Computed values

formula & space group & method & result \\
\hline
Ba$_2$Tl$_3$Ga & P2/m & r²SCAN & unit cell volume (Z = 2) 388.1 Å³ \\
Pd4Ni2Ge3 & Amm2 & GGA-PBEsol & unit cell volume 248.4 Å³; number of atoms in the cell 18 \\